Computed values

Crystal	Space group	Functional	Reflectance at a wavelength of 450 nm [%]	Reflectance at a wavelength of 550 nm [%]	Reflectance at a wavelength of 633 nm [%]	Reflectance at a wavelength of 650 nm [%]
Ruddlesden-Popper Sr$_2$FeO$_4$	-	r2SCAN+U	23	18	14	14
tetragonal VWMn$_2$	P4/mmm, no. 123	DFT-r2SCAN	48	48	49	50
Mg2NbRh5B2	P4/mbm	DFT-r2SCAN	52	48	48	49
rhombohedral Sc$_2$InN	R-3m, no. 166	DFT-r2SCAN	43	46	48	49